{"compound": "Pd2HgZn", "space_group": "I4/mmm", "method": "GGA-PBEsol", "total magnetic moment per formula unit [μB]": 0.00}
{"compound": "CoRu3", "space_group": "Cmmm", "method": "r2SCAN meta-GGA", "remark": "the magnetic order is undecided", "total magnetic moment per formula unit [μB]": 0.00}